Simulation summary

Gd2W4O15 (space group P2_1/c); Boltzmann equation in r2SCAN+U; share of the lattice thermal conductivity that is tunnelling between modes at 300 K by the Boltzmann equation in r2SCAN+U: 37.58 %; mean width of the phonons, as a share of their frequency, at 300 K by the Boltzmann equation in r2SCAN+U: 4.57 %
MnSiO3 (space group P21/c); Boltzmann equation in r2SCAN+U; share of the lattice thermal conductivity that is tunnelling between modes at 300 K by the Boltzmann equation in r2SCAN+U: 17.86 %; mean width of the phonons, as a share of their frequency, at 300 K by the Boltzmann equation in r2SCAN+U: 2.40 %